When Co1 Fe1 Ta1 [Imma] is calculated with r²SCAN, the width of hyperbolic range is 0.00 eV and the mean interband ε2 from 800 to 2500 nm is 53.

When Ca1 Cu2 Ga3 [P6/mmm] is calculated with r²SCAN, the width of hyperbolic range is 0.00 eV and the mean interband ε2 from 800 to 2500 nm is 29.

When Ce1 Cu2 Zn3 [P6/mmm] is calculated with r²SCAN, the width of hyperbolic range is 0.00 eV and the mean interband ε2 from 800 to 2500 nm is 43.

We ran r²SCAN on ScPt5 [C2/m] and found that its width of hyperbolic range is 0.00 eV and its mean interband ε2 from 800 to 2500 nm is 53.

When Ag1 Ru3 Sc4 [P4/mmm] is calculated with r²SCAN, the width of hyperbolic range is 0.00 eV and the mean interband ε2 from 800 to 2500 nm is 33.

We ran r²SCAN on Li2PtH2 [Immm] and found that its width of hyperbolic range is 2.71 eV and its mean interband ε2 from 800 to 2500 nm is 23.

We ran r²SCAN on Ba1 Pd5 [P6/mmm] and found that its width of hyperbolic range is 0.00 eV and its mean interband ε2 from 800 to 2500 nm is 31.

We ran r²SCAN on Al2 Au1 La8 [C2/m] and found that its width of hyperbolic range is 0.00 eV and its mean interband ε2 from 800 to 2500 nm is 52.

We ran r²SCAN on Mg14ZrBi [P-6m2] and found that its width of hyperbolic range is 0.00 eV and its mean interband ε2 from 800 to 2500 nm is 67.

We ran r²SCAN on TiNbPd2 [P4/mmm] and found that its width of hyperbolic range is 0.00 eV and its mean interband ε2 from 800 to 2500 nm is 47.

We ran r²SCAN on TiFe6Ge [P4/mmm] and found that its width of hyperbolic range is 0.00 eV and its mean interband ε2 from 800 to 2500 nm is 43.

When Ag2 Sn1 [I4/mmm] is calculated with r²SCAN, the width of hyperbolic range is 0.00 eV and the mean interband ε2 from 800 to 2500 nm is 26.